DFT results

[HSE06+BSE] SrRa3Se4 (space group Cmmm): BSE refractive index at 589 nm = 2.549
[G0W0+BSE] zinc blende aluminum nitride, +1% biaxial strain in the (001) plane: BSE refractive index at 589 nm = 2.269; vs experiment: unstrained AlN (P63mc): refractive index 2.1